Crystal  Space group  System  Method  Remark  Maximum power factor per unit relaxation time (PF/τ) at room temperature [×10¹⁰ W/(m K² s)]  Maximum power factor per unit relaxation time (PF/τ) at 600 K [×10¹⁰ W/(m K² s)]  Maximum power factor per unit relaxation time (PF/τ) at 900 K [×10¹⁰ W/(m K² s)]
LaCuOTe  P4/nmm  n-type conduction  r2SCAN+SOC  -  11  28  42
delafossite CuScO2  R-3m  electrons  HSE06+SOC  -  15  47  84
BaSrNF  R3m  p-type carriers  HSE06+SOC  The holes are so heavy that they may hop rather than move in bands, which the calculation assumes  19  17  16
SrCaHf2O6  Imm2  p-type carriers  r2SCAN+SOC  -  22  42  50